Simulation summary

We ran r²SCAN+U on Pb2MnReO6 in I4mm and found that its Curie Weiss temperature is -56 K.